DFT results

NaCuCoF₅ [P1̄]; r2SCAN+U shifted to the HSE06 gap; direct absorption edge (α = 1 μm⁻¹): 3.99 eV; computed absorption onset energy minus bandgap: 0.81 eV; direct absorption edge (α = 10 μm⁻¹): 4.11 eV; α at 589 nm (direct transitions only): 0.00 per μm; limiting efficiency of a 0.5-micrometre-thick solar cell based on the direct absorption spectrum: 0.0 %
barite-type BaBeF₄; r2SCAN shifted to the HSE06 gap; direct absorption edge (α = 1 μm⁻¹): 10.20 eV; computed absorption onset energy minus bandgap: 0.15 eV; direct absorption edge (α = 10 μm⁻¹): 10.75 eV; α at 589 nm (direct transitions only): 0.00 per μm; limiting efficiency of a 0.5-micrometre-thick solar cell based on the direct absorption spectrum: 0.0 %
CsYBe₂Cl₈ [R3̄]; r2SCAN+rVV10 shifted to the HSE06 gap; direct absorption edge (α = 1 μm⁻¹): 5.45 eV; computed absorption onset energy minus bandgap: 0.07 eV; direct absorption edge (α = 10 μm⁻¹): 6.07 eV; α at 589 nm (direct transitions only): 0.00 per μm; limiting efficiency of a 0.5-micrometre-thick solar cell based on the direct absorption spectrum: 0.0 %
C₄H₁₄N₂O₁₁S₂U [C2/c]; r2SCAN+rVV10 shifted to the HSE06 gap; direct absorption edge (α = 1 μm⁻¹): 4.34 eV; computed absorption onset energy minus bandgap: 0.03 eV; direct absorption edge (α = 10 μm⁻¹): 4.51 eV; α at 589 nm (direct transitions only): 0.00 per μm; limiting efficiency of a 0.5-micrometre-thick solar cell based on the direct absorption spectrum: 0.0 %
S₂O₆I₂F₂ [P2₁2₁2₁]; r2SCAN+rVV10 shifted to the HSE06 gap; direct absorption edge (α = 1 μm⁻¹): 3.23 eV; computed absorption onset energy minus bandgap: 0.08 eV; direct absorption edge (α = 10 μm⁻¹): 3.84 eV; α at 589 nm (direct transitions only): 0.00 per μm; limiting efficiency of a 0.5-micrometre-thick solar cell based on the direct absorption spectrum: 1.9 %
CsOsF₆ [R3̄m]; r2SCAN shifted to the HSE06 gap; direct absorption edge (α = 1 μm⁻¹): 3.84 eV; computed absorption onset energy minus bandgap: 0.00 eV; direct absorption edge (α = 10 μm⁻¹): 6.57 eV; α at 589 nm (direct transitions only): 0.00 per μm; limiting efficiency of a 0.5-micrometre-thick solar cell based on the direct absorption spectrum: 0.1 %
KIO₂Cl₂ [Cmcm]; r2SCAN+rVV10 shifted to the HSE06 gap; direct absorption edge (α = 1 μm⁻¹): 4.58 eV; computed absorption onset energy minus bandgap: 0.06 eV; direct absorption edge (α = 10 μm⁻¹): 4.59 eV; α at 589 nm (direct transitions only): 0.00 per μm; limiting efficiency of a 0.5-micrometre-thick solar cell based on the direct absorption spectrum: 0.0 %
AgTiVO₅ [C2/c]; r2SCAN shifted to the HSE06 gap; direct absorption edge (α = 1 μm⁻¹): 3.08 eV; computed absorption onset energy minus bandgap: 0.31 eV; direct absorption edge (α = 10 μm⁻¹): 3.34 eV; α at 589 nm (direct transitions only): 0.00 per μm; limiting efficiency of a 0.5-micrometre-thick solar cell based on the direct absorption spectrum: 4.1 %
Ni₂Fe₃Sb(PO₄)₆ [R3]; r2SCAN+U shifted to the HSE06 gap; direct absorption edge (α = 1 μm⁻¹): 4.16 eV; computed absorption onset energy minus bandgap: 0.03 eV; direct absorption edge (α = 10 μm⁻¹): 4.42 eV; α at 589 nm (direct transitions only): 0.00 per μm; limiting efficiency of a 0.5-micrometre-thick solar cell based on the direct absorption spectrum: 0.0 %
TlPbInCl₆ [P312]; r2SCAN+rVV10 shifted to the HSE06 gap; direct absorption edge (α = 1 μm⁻¹): 4.16 eV; computed absorption onset energy minus bandgap: 0.15 eV; direct absorption edge (α = 10 μm⁻¹): 4.52 eV; α at 589 nm (direct transitions only): 0.00 per μm; limiting efficiency of a 0.5-micrometre-thick solar cell based on the direct absorption spectrum: 0.0 %
C₁₄H₁₁KO₄ [C2/c]; r2SCAN+rVV10 shifted to the HSE06 gap; direct absorption edge (α = 1 μm⁻¹): 4.70 eV; computed absorption onset energy minus bandgap: 0.24 eV; direct absorption edge (α = 10 μm⁻¹): 4.83 eV; α at 589 nm (direct transitions only): 0.00 per μm; limiting efficiency of a 0.5-micrometre-thick solar cell based on the direct absorption spectrum: 0.0 %
CsNaTiF₆ [Pbcm]; r2SCAN shifted to the HSE06 gap; direct absorption edge (α = 1 μm⁻¹): 7.21 eV; computed absorption onset energy minus bandgap: 0.15 eV; direct absorption edge (α = 10 μm⁻¹): 7.54 eV; α at 589 nm (direct transitions only): 0.00 per μm; limiting efficiency of a 0.5-micrometre-thick solar cell based on the direct absorption spectrum: 0.0 %
LiBePO₄ [I4̄]; r2SCAN shifted to the HSE06 gap; direct absorption edge (α = 1 μm⁻¹): 9.22 eV; computed absorption onset energy minus bandgap: 0.59 eV; direct absorption edge (α = 10 μm⁻¹): 9.97 eV; α at 589 nm (direct transitions only): 0.00 per μm; limiting efficiency of a 0.5-micrometre-thick solar cell based on the direct absorption spectrum: 0.0 %
Na₃GdI₂Br₄ [C2]; r2SCAN+rVV10 shifted to the HSE06 gap; direct absorption edge (α = 1 μm⁻¹): 4.39 eV; computed absorption onset energy minus bandgap: 0.12 eV; direct absorption edge (α = 10 μm⁻¹): 5.92 eV; α at 589 nm (direct transitions only): 0.00 per μm; limiting efficiency of a 0.5-micrometre-thick solar cell based on the direct absorption spectrum: 0.0 %
C₁₀H₂₂N₂O [C2/c]; r2SCAN+rVV10 shifted to the HSE06 gap; direct absorption edge (α = 1 μm⁻¹): 6.65 eV; computed absorption onset energy minus bandgap: 0.33 eV; direct absorption edge (α = 10 μm⁻¹): 6.88 eV; α at 589 nm (direct transitions only): 0.00 per μm; limiting efficiency of a 0.5-micrometre-thick solar cell based on the direct absorption spectrum: 0.0 %
C₂₀H₁₇N₃O₃ [P1]; r2SCAN+rVV10 shifted to the HSE06 gap; direct absorption edge (α = 1 μm⁻¹): 4.17 eV; computed absorption onset energy minus bandgap: 0.02 eV; direct absorption edge (α = 10 μm⁻¹): 4.47 eV; α at 589 nm (direct transitions only): 0.00 per μm; limiting efficiency of a 0.5-micrometre-thick solar cell based on the direct absorption spectrum: 0.0 %
DyErCl6 [C2]; r2SCAN+rVV10 shifted to the HSE06 gap (remark: 4f levels left out); direct absorption edge (α = 1 μm⁻¹): 6.36 eV; computed absorption onset energy minus bandgap: 0.36 eV; direct absorption edge (α = 10 μm⁻¹): 6.57 eV; α at 589 nm (direct transitions only): 0.00 per μm; limiting efficiency of a 0.5-micrometre-thick solar cell based on the direct absorption spectrum: 0.0 %
Ba₂CuTeO₆ [C2/m]; r2SCAN shifted to the HSE06 gap; direct absorption edge (α = 1 μm⁻¹): 3.47 eV; computed absorption onset energy minus bandgap: 0.09 eV; direct absorption edge (α = 10 μm⁻¹): 4.02 eV; α at 589 nm (direct transitions only): 0.00 per μm; limiting efficiency of a 0.5-micrometre-thick solar cell based on the direct absorption spectrum: 1.3 %
Li2PmNpO6 [R-3]; r2SCAN shifted to the HSE06 gap (remark: 4f levels left out); direct absorption edge (α = 1 μm⁻¹): 3.21 eV; computed absorption onset energy minus bandgap: 0.04 eV; direct absorption edge (α = 10 μm⁻¹): 4.19 eV; α at 589 nm (direct transitions only): 0.00 per μm; limiting efficiency of a 0.5-micrometre-thick solar cell based on the direct absorption spectrum: 2.3 %
Ba₂Ti₃Nb₄O₁₈ [P2₁/c]; r2SCAN shifted to the HSE06 gap; direct absorption edge (α = 1 μm⁻¹): 4.59 eV; computed absorption onset energy minus bandgap: 0.24 eV; direct absorption edge (α = 10 μm⁻¹): 4.92 eV; α at 589 nm (direct transitions only): 0.00 per μm; limiting efficiency of a 0.5-micrometre-thick solar cell based on the direct absorption spectrum: 0.0 %
C₁₄H₁₇N₃ [P1̄]; r2SCAN+rVV10 shifted to the HSE06 gap; direct absorption edge (α = 1 μm⁻¹): 3.52 eV; computed absorption onset energy minus bandgap: 0.03 eV; direct absorption edge (α = 10 μm⁻¹): 3.56 eV; α at 589 nm (direct transitions only): 0.00 per μm; limiting efficiency of a 0.5-micrometre-thick solar cell based on the direct absorption spectrum: 1.2 %
RaCoF₆ [P1̄]; r2SCAN+U shifted to the HSE06 gap; direct absorption edge (α = 1 μm⁻¹): 4.18 eV; computed absorption onset energy minus bandgap: 0.40 eV; direct absorption edge (α = 10 μm⁻¹): 4.73 eV; α at 589 nm (direct transitions only): 0.00 per μm; limiting efficiency of a 0.5-micrometre-thick solar cell based on the direct absorption spectrum: 0.1 %
RbLi₂CuSe₂ [I4/mmm]; r2SCAN+rVV10 shifted to the HSE06 gap; direct absorption edge (α = 1 μm⁻¹): 4.00 eV; computed absorption onset energy minus bandgap: 0.73 eV; direct absorption edge (α = 10 μm⁻¹): 4.19 eV; α at 589 nm (direct transitions only): 0.00 per μm; limiting efficiency of a 0.5-micrometre-thick solar cell based on the direct absorption spectrum: 0.1 %
C10H6N2O4 [C2/c]; r2SCAN+rVV10 shifted to the HSE06 gap; direct absorption edge (α = 1 μm⁻¹): 3.43 eV; computed absorption onset energy minus bandgap: 0.01 eV; direct absorption edge (α = 10 μm⁻¹): 3.69 eV; α at 589 nm (direct transitions only): 0.00 per μm; limiting efficiency of a 0.5-micrometre-thick solar cell based on the direct absorption spectrum: 1.5 %
C₄H₃N₂O₃PZn [P2₁/c]; r2SCAN+rVV10 shifted to the HSE06 gap; direct absorption edge (α = 1 μm⁻¹): 4.21 eV; computed absorption onset energy minus bandgap: 0.03 eV; direct absorption edge (α = 10 μm⁻¹): 4.83 eV; α at 589 nm (direct transitions only): 0.00 per μm; limiting efficiency of a 0.5-micrometre-thick solar cell based on the direct absorption spectrum: 0.0 %
KTl₂NbO₄ [Pmn2₁]; r2SCAN+rVV10 shifted to the HSE06 gap; direct absorption edge (α = 1 μm⁻¹): 3.78 eV; computed absorption onset energy minus bandgap: 0.83 eV; direct absorption edge (α = 10 μm⁻¹): 3.98 eV; α at 589 nm (direct transitions only): 0.00 per μm; limiting efficiency of a 0.5-micrometre-thick solar cell based on the direct absorption spectrum: 0.5 %
Na₂SrGeS₄ [R3c]; r2SCAN shifted to the HSE06 gap; direct absorption edge (α = 1 μm⁻¹): 3.95 eV; computed absorption onset energy minus bandgap: 0.13 eV; direct absorption edge (α = 10 μm⁻¹): 4.31 eV; α at 589 nm (direct transitions only): 0.00 per μm; limiting efficiency of a 0.5-micrometre-thick solar cell based on the direct absorption spectrum: 0.1 %
C₁₂H₁₂NaO₁₂Sm [C222₁]; r2SCAN+rVV10 shifted to the HSE06 gap (remark: 4f levels left out); direct absorption edge (α = 1 μm⁻¹): 4.50 eV; computed absorption onset energy minus bandgap: 0.72 eV; direct absorption edge (α = 10 μm⁻¹): 4.54 eV; α at 589 nm (direct transitions only): 0.00 per μm; limiting efficiency of a 0.5-micrometre-thick solar cell based on the direct absorption spectrum: 0.0 %
ThBrCl3 [Cmcm]; r2SCAN+rVV10 shifted to the HSE06 gap; direct absorption edge (α = 1 μm⁻¹): 4.39 eV; computed absorption onset energy minus bandgap: 0.17 eV; direct absorption edge (α = 10 μm⁻¹): 4.63 eV; α at 589 nm (direct transitions only): 0.00 per μm; limiting efficiency of a 0.5-micrometre-thick solar cell based on the direct absorption spectrum: 0.0 %
Na₂MnTiF₈ [Cmmm]; r2SCAN+U shifted to the HSE06 gap; direct absorption edge (α = 1 μm⁻¹): 2.88 eV; computed absorption onset energy minus bandgap: 0.01 eV; direct absorption edge (α = 10 μm⁻¹): 2.91 eV; α at 589 nm (direct transitions only): 0.00 per μm; limiting efficiency of a 0.5-micrometre-thick solar cell based on the direct absorption spectrum: 4.3 %
C5H5Cs [Pnma]; r2SCAN+rVV10 shifted to the HSE06 gap; direct absorption edge (α = 1 μm⁻¹): 5.10 eV; computed absorption onset energy minus bandgap: 0.07 eV; direct absorption edge (α = 10 μm⁻¹): 5.36 eV; α at 589 nm (direct transitions only): 0.00 per μm; limiting efficiency of a 0.5-micrometre-thick solar cell based on the direct absorption spectrum: 0.0 %
B₆Sb [R3̄m]; r2SCAN shifted to the HSE06 gap; direct absorption edge (α = 1 μm⁻¹): 3.58 eV; computed absorption onset energy minus bandgap: 0.66 eV; direct absorption edge (α = 10 μm⁻¹): 3.87 eV; α at 589 nm (direct transitions only): 0.00 per μm; limiting efficiency of a 0.5-micrometre-thick solar cell based on the direct absorption spectrum: 1.1 %